According to PBE+D3, selenium in C2/m has a unit cell volume of 135.2 Å³ and a number of atoms in the cell of 6.